DFT results

Hg3GeTe5 (space group No. 20), start: r²SCAN, carriers: electrons by G₀W₀@r2SCAN => G0W0 electron effective mass along the lightest direction 0.07 m0, G0W0 electron effective mass along the heaviest direction 0.17 m0, assured m*_DOS,e (G₀W₀) 0.09 m0, electron complexity factor (G0W0) 1, assured Nv*K* for electrons from one-shot GW 1